First-principles data

We ran DFT (r2SCAN) on monoclinic Rb$_2$GeSe$_3$ in C2/m and found that its high-frequency dielectric constant ε$_∞$ (r2SCAN) is 3.97.